According to r²SCAN+SOC, HfPt6Si4 [P-6m2, hexagonal] has a conventional cell volume (11 atoms) of 167.6 Å³.
At the HSE06+D3(BJ) level, C8H7BrO2Ru [P-1, triclinic] shows a unit cell volume of 459.0 Å³ and a number of formula units Z of 2.